crystal	space group	functional	result
orthorhombic MgSn$_3$Se$_3$Te	Pmm2, #25	SCAN	cell volume 218.7 Å³; number of atoms in the cell 8
triclinic Ag$_2$CdGeTeS$_3$	P1, #1	PBEsol	cell volume (Z = 1) 193.6 Å³
orthorhombic K$_2$PtS$_2$	Cmc2$_1$, #36	AM05	cell volume 497.5 Å³; number of formula units Z 4; volume per atom 24.87 Å³
cubic CaAlAg$_4$	F$\bar{4}$3m, #216	r2SCAN-L	cell volume (24 atoms) 483.4 Å³
InAlSe2S	Pnma	r2SCAN+rVV10	cell volume (20 atoms) 522.0 Å³
TiTa2AgZnSn2Ge	P4bm	r2SCAN	cell volume 1505 Å³; number of atoms in the cell 80
Cd2As2O7	C2/c	HSE06	cell volume 609.0 Å³; number of formula units Z 4
tetragonal Na$_2$AuAs	P4$_1$, #76	r2SCAN	cell volume 371.5 Å³; number of formula units Z 4
CsCl-type yttrium antimonide	Pm$\bar{3}$m, #221	HSEsol	cell volume 53.01 Å³; number of formula units Z 1
D022 TaNi3	I4/mmm	vdW-DF	cell volume (8 atoms) 102.8 Å³
monoclinic lanthanum yttrium oxide	C2/m, #12	MACE-MPA-0+D3(BJ) (machine-learned potential)	cell volume (Z = 4) 299.0 Å³; volume per atom 14.95 Å³
tetragonal YGa$_6$	P4/nbm, #125	r2SCAN	cell volume 264.0 Å³; number of atoms in the cell 14
orthorhombic La$_2$NiBi	Pnma, #62	r2SCAN+rVV10	cell volume (16 atoms) 459.2 Å³
monoclinic TlMn$_2$Se$_4$	P2/m, #10	r2SCAN+rVV10	cell volume (7 atoms) 176.2 Å³; volume per atom 25.17 Å³
tetragonal K$_4$Cr$_3$Cl$_{10}$	I4/mmm, #139	r2SCAN+U+rVV10	cell volume (Z = 2) 845.6 Å³; volume per atom 24.87 Å³
AlSn2NbO6	R3	r2SCAN	cell volume (hexagonal axes, Z = 3) 484.2 Å³